Computed values

RbLi2SbCl6 (space group R-3) was studied in DFT (PBEsol) (remark: without LO-TO splitting), where its top optical phonon equals 310 cm⁻¹.